Calculated properties

## AlVSe4 (I-4)
PET-OMat-S (machine-learned potential) results
unit-cell volume (12 atoms): 335.3 Å³